crystal, space group, theory, result
SrNb₂O₃(PO₄)₂, R-3m, r2SCAN shifted to the HSE06 gap, "E_onset (direct absorption, α = 1/μm) 3.80 eV; calculated absorption edge offset above Eg 0.42 eV; E_onset (direct absorption, α = 10/μm) 4.31 eV; direct optical absorption coefficient α at λ = 589 nm 0.00 per μm; limiting efficiency of a 0.5-micrometre-thick solar cell based on the direct absorption spectrum 0.5 %"
Sc₃Pd₂Ag, P4/mmm, MACE-MPA-0 (machine-learned potential), elastic constant C44 36.86 GPa; ν_VRH 0.341; polycrystalline longitudinal sound velocity 4.345 km/s; polycrystalline transverse sound velocity 2.135 km/s; θD^el 267.9 K